Computed values

formula	space group	theory	interband ε2 (3 eV)	interband ε2 (5 eV)
RhCo₂Hf₃	#123	r²SCAN	16	13